When V_In in orthorhombic perovskite BiInO3 (Pna2_1, #33) (at the allowed chemical potentials that minimize its formation energy) is calculated with r²SCAN with HSE06 band edges, the ΔE_f(q = +3) with the Fermi energy at the VBM is 1.76 eV and the ΔE_f(q = -3) with the Fermi energy at the VBM is 6.86 eV.

When As_P in CdSiAsP (I2_12_12_1, #24) (at the allowed chemical potentials that minimize its formation energy) is calculated with r²SCAN with HSE06 band edges, the ΔE_f(q = +2) with the Fermi energy at the VBM is 0.68 eV and the ΔE_f(q = 0) with the Fermi energy at the VBM is 0.03 eV.

When In vacancy in zinc-blende InSb (F-43m) (in the growth that favours it most) is calculated with r²SCAN+rVV10 with HSE06 band edges (remark: further charges may be stable), the ΔE_f(q = +1) with the Fermi energy at the VBM is 1.80 eV and the ΔE_f(q = -3) with the Fermi energy at the VBM is 3.07 eV.

When Sb_Te in vacancy-ordered double perovskite Cs2TeI6 (equilibrated with the crystal's decomposition phases) is calculated with r²SCAN+rVV10 with HSE06 band edges, the ΔE_f(q = -1) with the Fermi energy at the VBM is 1.31 eV.

We ran r²SCAN with HSE06 band edges on Hf_Sm in Sm(SeO3)Cl (Pnma, #62) (equilibrated with the crystal's decomposition phases) (remark: further charges may be stable) and found that its ΔE_f(q = 0) with the Fermi energy at the VBM is 2.74 eV and its ΔE_f(q = -1) with the Fermi energy at the VBM is 6.61 eV.

When Sb_i in α-MgAgSb (at the allowed chemical potentials that minimize its formation energy) is calculated with r²SCAN with HSE06 band edges (remark: further charges may be stable), the ΔE_f(q = 0) with the Fermi energy at the VBM is 2.98 eV and the ΔE_f(q = -1) with the Fermi energy at the VBM is 2.98 eV.

We ran r²SCAN+rVV10 with HSE06 band edges on S_Se in Ge3SeS2 (P2_1/m, #11) (at the allowed chemical potentials that minimize its formation energy) and found that its ΔE_f(q = 0) with the Fermi energy at the VBM is -0.02 eV.

We ran r²SCAN with HSE06 band edges on Y_Zr in tetragonal ZrO2 (at the allowed chemical potentials that minimize its formation energy) and found that its ΔE_f(q = +1) with the Fermi energy at the VBM is 0.69 eV and its ΔE_f(q = -1) with the Fermi energy at the VBM is 2.94 eV.

We ran r²SCAN+rVV10 with HSE06 band edges on Te_Se in Ge3TeSe2 (P3m1, #156) (Wyckoff 1b, x = 1/3, y = 2/3, z = 0.8, at the chemical potential limit most favourable to the defect) and found that its ΔE_f(q = 0) with the Fermi energy at the VBM is 0.13 eV.

When C_O in YOF (Pnma, #62) (at the allowed chemical potentials that minimize its formation energy) is calculated with r²SCAN with HSE06 band edges, the ΔE_f(q = +4) with the Fermi energy at the VBM is -7.48 eV, the ΔE_f(q = +3) with the Fermi energy at the VBM is -4.71 eV, the ΔE_f(q = +1) with the Fermi energy at the VBM is 0.72 eV, the ΔE_f(q = -1) with the Fermi energy at the VBM is 7.69 eV and the ΔE_f(q = -2) with the Fermi energy at the VBM is 11.97 eV.

We ran r²SCAN+rVV10 with HSE06 band edges on Sn_As in Ca4As3 (Pbam, #55) (4f site at (0, 0.5, 0.12), at the chemical potential limit giving the lowest defect formation energy) (remark: further charges may be stable) and found that its ΔE_f(q = 0) with the Fermi energy at the VBM is 0.72 eV and its ΔE_f(q = -1) with the Fermi energy at the VBM is 0.94 eV.

When V_Hf in CuScHfS4 (Imma, #74) (at the allowed chemical potentials that minimize its formation energy) is calculated with r²SCAN with HSE06 band edges (remark: further charges may be stable), the ΔE_f(q = +2) with the Fermi energy at the VBM is 3.35 eV, the ΔE_f(q = 0) with the Fermi energy at the VBM is 3.14 eV, the ΔE_f(q = -1) with the Fermi energy at the VBM is 4.35 eV, the ΔE_f(q = -2) with the Fermi energy at the VBM is 4.41 eV, the ΔE_f(q = -3) with the Fermi energy at the VBM is 5.01 eV and the ΔE_f(q = -4) with the Fermi energy at the VBM is 5.33 eV.

When V_Ta in TaTe4I (P-1, #2) (equilibrated with the crystal's decomposition phases) is calculated with r²SCAN+rVV10 with HSE06 band edges (remark: further charges may be stable), the ΔE_f(q = +3) with the Fermi energy at the VBM is 1.48 eV, the ΔE_f(q = +1) with the Fermi energy at the VBM is 1.78 eV, the ΔE_f(q = 0) with the Fermi energy at the VBM is 2.17 eV and the ΔE_f(q = -1) with the Fermi energy at the VBM is 2.26 eV.

We ran r²SCAN+rVV10 with HSE06 band edges on Ba vacancy in BaAgAs (P63/mmc) (in the growth that favours it most) and found that its ΔE_f(q = 0) with the Fermi energy at the VBM is 1.37 eV, its ΔE_f(q = -1) with the Fermi energy at the VBM is 1.38 eV and its ΔE_f(q = -2) with the Fermi energy at the VBM is 1.40 eV.

When V_O in monoclinic fergusonite LuNbO4 (at (0.25, 0.03, 0.79), Wyckoff 8f, defect E_form minimized over allowed chemical potentials) is calculated with r²SCAN with HSE06 band edges, the ΔE_f(q = +2) with the Fermi energy at the VBM is -5.53 eV, the ΔE_f(q = +1) with the Fermi energy at the VBM is -2.19 eV, the ΔE_f(q = 0) with the Fermi energy at the VBM is 1.65 eV and the ΔE_f(q = -1) with the Fermi energy at the VBM is 6.26 eV.

When Mg_Cu in CuAl3P2Se2 (P-4m2, #115) (at the allowed chemical potentials that minimize its formation energy) is calculated with r²SCAN with HSE06 band edges, the ΔE_f(q = +1) with the Fermi energy at the VBM is -0.35 eV and the ΔE_f(q = 0) with the Fermi energy at the VBM is 1.47 eV.

We ran r²SCAN+rVV10 with HSE06 band edges on V_Ba in Ba2SeS (R-3m, #166) (at the allowed chemical potentials that minimize its formation energy) (remark: further charges may be stable) and found that its ΔE_f(q = -2) with the Fermi energy at the VBM is 4.38 eV.

When H_i in Ca4PdN2 (Cmcm, #63) (at the allowed chemical potentials that minimize its formation energy) is calculated with r²SCAN with HSE06 band edges (remark: further charges may be stable), the ΔE_f(q = +1) with the Fermi energy at the VBM is -0.23 eV and the ΔE_f(q = -1) with the Fermi energy at the VBM is 1.58 eV.

We ran r²SCAN with HSE06 band edges on Ge on Sb's site in PtSiSb (Pbca) (in the growth that favours it most) and found that its ΔE_f(q = 0) with the Fermi energy at the VBM is 0.60 eV and its ΔE_f(q = -1) with the Fermi energy at the VBM is 0.60 eV.

We ran r²SCAN with HSE06 band edges on Pt_i in wurtzite AlN (at the allowed chemical potentials that minimize its formation energy) (remark: further charges may be stable) and found that its ΔE_f(q = -2) with the Fermi energy at the VBM is 18.52 eV, its ΔE_f(q = -3) with the Fermi energy at the VBM is 24.72 eV and its ΔE_f(q = -4) with the Fermi energy at the VBM is 30.50 eV.

We ran r²SCAN with HSE06 band edges on H_i in La3BO3N2 (Pnma, #62) (at the allowed chemical potentials that minimize its formation energy) and found that its ΔE_f(q = +1) with the Fermi energy at the VBM is -0.95 eV and its ΔE_f(q = -1) with the Fermi energy at the VBM is 3.01 eV.

When Al_i in chalcopyrite CuAlS2 (I-42d, #122) (at the allowed chemical potentials that minimize its formation energy) is calculated with r²SCAN with HSE06 band edges, the ΔE_f(q = -3) with the Fermi energy at the VBM is 15.62 eV.

When H_i in Sr2GaAlSe5 (Cmc2_1, #36) (at the allowed chemical potentials that minimize its formation energy) is calculated with r²SCAN+rVV10 with HSE06 band edges (remark: further charges may be stable), the ΔE_f(q = +1) with the Fermi energy at the VBM is 0.46 eV and the ΔE_f(q = -1) with the Fermi energy at the VBM is 3.33 eV.

When Fe_Sn in SnTe3O8 (Ia-3, #206) (at the allowed chemical potentials that minimize its formation energy) is calculated with r²SCAN with HSE06 band edges (remark: further charges may be stable), the ΔE_f(q = +1) with the Fermi energy at the VBM is -0.04 eV, the ΔE_f(q = 0) with the Fermi energy at the VBM is 1.32 eV, the ΔE_f(q = -1) with the Fermi energy at the VBM is 2.64 eV, the ΔE_f(q = -2) with the Fermi energy at the VBM is 6.37 eV and the ΔE_f(q = -3) with the Fermi energy at the VBM is 10.97 eV.